First-principles data

## Zr$_3$Pd$_2$Al [P4/mmm, tetragonal], (110) surface plane, 8.5 Å film
PBEsol results
average nearest-neighbour interatomic distance: 2.799 Å
distance between the top and bottom atomic planes of the slab: 6.516 Å
minimum nearest-neighbour distance: 2.743 Å

## α-quartz GeO$_2$, +2.25% shear strain between [1-100] and [11-20]
r2SCAN results
average nearest-neighbour interatomic distance: 1.742 Å
shortest Ge nearest-neighbour distance: 1.741 Å
distance from Ge to its farthest first-shell neighbor: 1.749 Å

## AgC$_2$N$_3$ [Cmcm, orthorhombic], +2% uniaxial strain along [001], other dimensions held
r2SCAN results
average nearest-neighbour interatomic distance: 1.331 Å
shortest Ag nearest-neighbour distance: 2.042 Å
distance from Ag to its farthest first-shell neighbor: 2.042 Å

## Ti$_5$Ru$_6$Sb [Immm, orthorhombic], (001) surface plane, 6.5 Å film
r2SCAN results
average nearest-neighbour interatomic distance: 2.612 Å
distance between the top and bottom atomic planes of the slab: 4.442 Å
minimum nearest-neighbour distance: 2.561 Å

## Al$_4$GaP$_3$As$_2$ [Cm, monoclinic], (010) surface plane, 5.9 Å film
HSE06 results
average nearest-neighbour interatomic distance: 2.359 Å
distance between the top and bottom atomic planes of the slab: 4.501 Å
minimum nearest-neighbour distance: 2.318 Å

## Sc$_3$GaO [P6$_3$/mmc, hexagonal], (10$\bar{1}$0) surface plane, 15.8 Å film
r2SCAN results
average nearest-neighbour interatomic distance: 2.358 Å
distance between the top and bottom atomic planes of the slab: 14.23 Å
minimum nearest-neighbour distance: 2.187 Å

## Ba$_3$GaO [Pm$\bar{3}$m, cubic], on the lattice of Ca3GaO
r2SCAN results
average nearest-neighbour interatomic distance: 2.585 Å
Ba-site bond length averaged over the 2 nearest neighbours: 2.387 Å

## WIr$_3$Ni$_4$ [I4/mmm, tetragonal], on the lattice of WCo3Ni4
PBEsol results
average nearest-neighbour interatomic distance: 2.466 Å
Ir-site bond length averaged over the 12 nearest neighbours: 2.492 Å

## CaMg$_3$Ta$_2$N$_6$ [P1, triclinic], on the lattice of CaMg3As2N6
r2SCAN results
average nearest-neighbour interatomic distance: 1.953 Å
Ta-site bond length averaged over the 4 nearest neighbours: 1.921 Å